Simulation summary

Within r2SCAN, Gd2Mn2O5S2 (space group I4/mmm) is found to have a largest spin moment within a sphere of 6.89 μB.
Fe1 Mg6 O8 Zn1 (space group No. 65) was studied in r2SCAN+U, where its largest spin moment within a sphere equals 3.42 μB.